Calculated properties

DFT-r2SCAN run on TaCoRuRh (Pmmm) finished: energy above the ground-state hull = 61 meV/atom, E_coh = 6.43 eV/atom, N(EF) = 0.71 per eV per atom, unenhanced Sommerfeld coefficient γ = 6.64 mJ/(mol K²), ρ = 13.31 g/cc, SOC-corrected formation energy = -0.328 eV/atom
DFT-r2SCAN run on LaPd2Cu (R-3m) finished: energy above the ground-state hull = 75 meV/atom, E_coh = 4.60 eV/atom, N(EF) = 0.44 per eV per atom, unenhanced Sommerfeld coefficient γ = 4.12 mJ/(mol K²), ρ = 8.67 g/cc
r²SCAN+U run on manganese fluorosilicate (MnSiF6) (R-3, #148) finished: phonon entropy Sph(50 K) = 13.6 J/(mol K), phonon entropy Sph(100 K) = 44.0 J/(mol K), phonon entropy Sph(200 K) = 108.0 J/(mol K), phonon entropy Sph(298 K) = 162.4 J/(mol K), phonon entropy Sph(600 K) = 281.6 J/(mol K), phonon entropy Sph(1000 K) = 378.4 J/(mol K)
PBEsol+DMFT run on Fe4Co3Mn (Pmmm, #47) finished: electronic heat capacity coefficient = 73.088 mJ/(mol K²)
r²SCAN+U run on LaCo3Cr4O12 (Im-3, #204) finished: CV at 50 K = 28 J/(mol K), CV at 100 K = 114 J/(mol K), CV at 200 K = 274 J/(mol K), CV at 298 K = 366 J/(mol K), CV at 600 K = 458 J/(mol K), CV at 1000 K = 484 J/(mol K)
PBEsol+DMFT run on VSCl (C2/m) finished: electronic heat capacity coefficient = 12.699 mJ/(mol K²)
r²SCAN+rVV10, harmonic, at constant volume run on wurtzite cadmium telluride (CdTe) (P6_3mc, #186) finished: constant-volume heat capacity at 298 K (r2SCAN, harmonic approximation) = 48.6 J/(mol K); vs experiment: CdTe (F-43m): heat capacity 50.4 J/(mol K) (300 K)
r²SCAN+U run on Bi2MnTiO6 (R3, #146) finished: CV at 50 K = 45 J/(mol K), CV at 100 K = 98 J/(mol K), CV at 200 K = 171 J/(mol K), CV at 298 K = 205 J/(mol K), CV at 600 K = 236 J/(mol K), CV at 1000 K = 245 J/(mol K)